| Compound | Space group | Functional | Remark | Result |
|---|---|---|---|---|
| LaSiP3 | P21/c, monoclinic | r2SCAN meta-GGA | - | energy above the ground-state hull 5 meV/atom; atomisation energy per atom 4.62 eV/atom; crystallographic density Dx 3.90 g cm⁻³ |
| Ti4VMo3C4 | R3m | DFT (PBEsol) | without LO-TO splitting | highest phonon wavenumber at q = 0 (without LO–TO splitting) 719 1/cm |
| Sc3ZrRu2 | P4/mmm, tetragonal | r2SCAN meta-GGA | - | 3d-projected local density of states at the Fermi level per eV per scandium atom 0.53; 4d-projected local density of states at the Fermi level per eV per zirconium atom 1.77; 4d-projected local density of states at the Fermi level per eV per ruthenium atom 0.28 |
| anti-CdCl2-type Cs2O | R-3m | r2SCAN+rVV10 shifted to the HSE06 gap | - | ordinary refractive index at 589 nm 2.16; nc(589 nm) 2.14 |